Crystal	Symmetry	Functional	Surface ionization energy [eV]
AlGaZnAs2Se(010) surface	Pmn2_1	DFT-r2SCAN	5.08